Calculated properties

r2SCAN with spin–orbit coupling predicts that Li2CeO3 (Cmmm) has a valence-band spin-splitting energy of 0.00 meV, an α (VB spin splitting) of 0.00 eV Å, a conduction-electron spin splitting of 0.00 meV and a conduction-band spin-splitting coefficient α of 0.00 eV Å. r2SCAN with spin–orbit coupling gives C28H30O2S2 (P-1, triclinic) a valence-band spin-splitting energy of 0.00 meV, an α (VB spin splitting) of 0.00 eV Å, a conduction-electron spin splitting of 0.00 meV and a conduction-band spin-splitting coefficient α of 0.00 eV Å.